{"formula": "MoZr3Nb2N6", "sg": "P-6m2", "xc": "HSE06", "unit cell volume [Å³]": 131.6, "number of atoms in the cell": 12}
{"formula": "La2InSi2 (lanthanum indium silicide)", "sg": "No. 127", "xc": "r2SCAN", "cell volume V (10 atoms) [Å³]": 256.0, "volume per atom [Å³]": 25.60}
{"formula": "YbPtH4 (ytterbium platinum hydride)", "sg": "No. 63", "xc": "r2SCAN", "unit cell volume (24 atoms) [Å³]": 229.7, "volume per atom [Å³]": 9.570}
{"formula": "YScGa4N6 (yttrium scandium gallium nitride)", "sg": "No. 8", "xc": "r2SCAN", "conventional cell volume [Å³]": 307.5, "number of atoms in the cell": 24}
{"formula": "MoN2 (molybdenum nitride)", "sg": "No. 187", "xc": "HSE06", "volume of the conventional unit cell [Å³]": 27.72, "number of atoms in the cell": 3}
{"formula": "intermetallic Ti5MoCo4", "sg": "No. 123", "xc": "r2SCAN", "unit-cell volume (Z = 1) [Å³]": 138.4}
{"formula": "SnCsBrCl2", "sg": "No. 123", "xc": "PBE", "cell volume (5 atoms) [Å³]": 186.9}
{"formula": "LaHTeS", "sg": "No. 6", "xc": "MS1", "unit cell volume [Å³]": 216.4, "number of formula units Z": 2}
{"formula": "CaSO4", "sg": "No. 63", "xc": "r2SCAN", "unit-cell volume (Z = 4) [Å³]": 330.7, "volume per atom [Å³]": 13.78}
{"formula": "RbLuS2", "sg": "R-3m", "xc": "r2SCAN", "cell volume V (hexagonal axes) [Å³]": 313.6, "number of atoms in the cell": 12}
{"formula": "intermetallic ZnIn", "sg": "No. 194", "xc": "r2SCAN", "cell volume (Z = 2) [Å³]": 84.32, "volume per atom [Å³]": 21.08}
{"formula": "TiSn3S8 (titanium tin sulfide)", "sg": "No. 166", "xc": "MACE-MPA-0 (machine-learned potential)", "unit cell volume (hexagonal axes) [Å³]": 825.2, "number of atoms in the cell": 36}